Co₂Nb₃Si in Fd3̄m, cubic by r²SCAN => Bader volume averaged over Nb sites 16.0 Å³, Bader volume averaged over Co sites 12.7 Å³, Bader volume averaged over Si sites 12.9 Å³
Ti₂NpLiO₈ in C2/m, monoclinic, 237Np Mössbauer spectrum by r²SCAN => neptunium isomer shift referenced to NpAl₂ -82 mm/s, quadrupolar coupling constant at the Np nucleus 184.36 mm/s, electric field gradient Vzz at Np 94.2 ×10²¹ V/m², (Vxx − Vyy)/Vzz at the Np site 0.08
GaMnTeO₆ in C2/c, monoclinic by r2SCAN+U => shortest Te–O bond length 1.90 angstrom, shortest Ga–O bond length 1.91 angstrom, shortest Mn–O bond length 1.97 angstrom
ScGdO₃ in R3̄, rhombohedral by r²SCAN => me* 4.40 mₑ
ordered LiTe₀.₅S₁.₅ in P2₁/c, monoclinic by r2SCAN+rVV10 => K0 29 GPa
FeZnNa₄O₆ in C2, monoclinic by HSE => theoretical E_gap 1.10 eV
ordered NbW₀.₅Mo₂.₅ in Imm2, orthorhombic by HSE => mean density of states in a window of roughly ±0.2 eV centred on EF 0.377 states/eV per atom
a-Hf₂Si₂N₂O₅, nitrogen self-interstitial (Nᵢ), average over sites by r²SCAN (remark: the same calculation in HSE06 failed its lab check in oxides; a learned potential made the glass) => transition level (3-/1-) above Ev 1.62 eV, transition level (3-/0) above Ev 1.59 eV, transition level (3-/1+) above Ev 1.50 eV
ZnLi₂Se₂ in Pmm2, orthorhombic by r2SCAN+rVV10 => V/N 19.5 Å³/atom
Ga6NP2As3 in Pm by r²SCAN => theoretical ε(lowest unoccupied) − ε(highest occupied) 0.000 eV
PtMnS₄ in C2/m, monoclinic by r2SCAN+rVV10 => energy above the convex hull 28 meV per atom, atomization energy per atom 4.24 eV/atom, ρ 5.56 g/cm³, SOC-corrected formation energy -0.596 eV/atom
AuPt₅Mg₆ in Cmmm, orthorhombic by r²SCAN => V/N 15.7 Å³/atom
PtMgSr₂ in R3m, rhombohedral by r2SCAN+rVV10 => shear elastic modulus 8.8 GPa, Young's modulus 23.7 GPa, Poisson ratio 0.34, ρ 4.74 g/cm³, bulk modulus under hydrostatic loading 22.0 GPa, universal anisotropy index A^U 1.4
Mo₃B₂ in P4/mbm, tetragonal, palladium incorporated on the molybdenum sublattice (PdMo) (6-fold site), substituted fraction x = 1/18 by optB88-vdW => mean density of states in a window of roughly ±0.4 eV centred on EF 0.510 states/eV per atom
CrTi₁₀Sb₅ in I422, tetragonal by r²SCAN => 3d-projected electron count per Ti site in the occupied bands 3.0, normalized first moment of the occupied Ti 3d projected density of states about EF -1.45 eV, 3d-projected electron count per Cr site in the occupied bands 5.1, normalized first moment of the occupied Cr 3d projected density of states about EF -1.95 eV, 5s-projected electron count per Sb site in the occupied bands 1.5, normalized first moment of the occupied Sb 5s projected density of states about EF -10.48 eV
Rh₃MnNa₃S₈ in R3̄m, rhombohedral by r²SCAN => net magnetization 0.00 Bohr magnetons per atom
NiPtSi2 in P21/m by r²SCAN => C44 84.3 GPa, C55 124 GPa, C66 101 GPa, C15 -7.2 GPa, C25 -8.5 GPa, C35 -5.4 GPa
Ga₂Te in P4₂/ncm, tetragonal by r2SCANh, of the electrons alone, at long wavelengths => birefringence δ 0.094, optical index n 3.396
Y₆As₂P₃S in C2/m, monoclinic by r²SCAN => yttrium 4d density of states at the Fermi energy per eV per yttrium atom 0.25, arsenic 4s density of states at the Fermi energy per eV per arsenic atom 0.001, arsenic 4p density of states at the Fermi energy per eV per arsenic atom 0.060, phosphorus 3p density of states at the Fermi energy per eV per phosphorus atom 0.049, sulfur 3p density of states at the Fermi energy per eV per sulfur atom 0.036
ordered HfTa₀.₅Nb₂.₅ in I4/mmm, tetragonal by r²SCAN => magnitude of CQ(Ta) 603 MHz, highest pure quadrupole resonance frequency of tantalum 129 MHz
Nb₅Hf in Cmmm, orthorhombic by r²SCAN => spectral reflectance R(λ) at 450 nm 51 %, spectral reflectance R(λ) at 550 nm 51 %, spectral reflectance R(λ) at 633 nm 60 %, spectral reflectance R(λ) at 650 nm 63 %
RbCaN₃H₆ in C2/c, monoclinic by r²SCAN => V/N 11.8 Å³/atom
K2NiF4-type RuBa₂O₄ by r²SCAN => volume scaling exponent of the magnetic moment 0.95, bulk modulus under hydrostatic loading 116 GPa
In₃PtPdSc₃ in P6̄, hexagonal by r²SCAN => width of the photon-energy range with hyperbolic dispersion 0.00 eV, average interband ε₂ between 800 and 2500 nm 38
Ir₄RhCa₂B₄ in Fmmm, orthorhombic by r²SCAN => electric field gradient Vzz at B 0.89 ×10²¹ V/m², (Vxx − Vyy)/Vzz at the B site 0.48, magnitude of CQ(B) 0.878 MHz, highest pure quadrupole resonance frequency of boron 0.456 MHz
trigonal Te in P3121, on the r2SCAN+rVV10 structure by G₀W₀@HSE06 => theoretical E_gap 0.64 eV; vs measured: band gap 0.32 eV (hexagonal, electrical conductivity)
CrBa₂Cl₆ in P2₁/c, monoclinic by r2SCAN+U+rVV10 => hole effective mass at 18 degrees from the crystallographic a direction 27 mₑ, hole eff. mass (b direction) 34 mₑ, valence-band hole effective mass at an angle of 18° to the reciprocal axis c* 46 mₑ
CuSrS₂O₆ in P2₁/c, monoclinic by r²SCAN => ρ 3.67 g/cm³, decomposition energy (negative if stable) 81 meV per atom, atomization energy per atom 4.63 eV/atom
In₂K₂GeO₆ in C2/m, monoclinic by r²SCAN => V/N 14.5 Å³/atom
NiLa₂Sb₄ in P4̄m2, tetragonal by r2SCAN+rVV10 => unscreened free-carrier plasma energy ħω_p 3.62 eV, lowest principal unscreened plasma frequency 1.15 eV, lowest plasmon excitation energy 14.32 eV, plasmonic quality factor −ε1/ε2 at 633 nm 0.06, total solar absorptance of an opaque surface 44 %, luminous transmittance T_lum for a 10 nm thin film 47 %
GaNi₈Si₂ in C2/m, monoclinic by r²SCAN => 3p-projected electron count per Si site in the occupied bands 3.1, normalized first moment of the occupied Si 3p projected density of states about EF -5.02 eV
Mg2ZnS3 in Cmc21, temperature: 300, mass of: Zn, mass: 24.3 by Boltzmann equation in r2SCAN+rVV10, with Zn's mass set to 24.3 => share of κ_lat due to interband phonon tunnelling at 300 K (r2SCAN, Boltzmann equation, mass substitution on one element) 1.00 %, four-phonon scattering fraction for heat-carrying modes at 300 K from the Boltzmann transport equation with r2SCAN and an altered atomic mass for one element 14.0 %, phonon MFP at 50% κL accumulation at 300 K from the r2SCAN BTE with the atomic mass of one element modified 84.8 nm, κph,a (300 K, r2SCAN BTE, modified mass for one atomic species) 25.58 W m⁻¹ K⁻¹, b-axis lattice thermal conductivity at 300 K (BTE, r2SCAN) with the atomic mass of one element changed 28.25 W m⁻¹ K⁻¹, lattice thermal conductivity along the c axis at 300 K (BTE, r2SCAN, one element's mass modified) 28.14 W m⁻¹ K⁻¹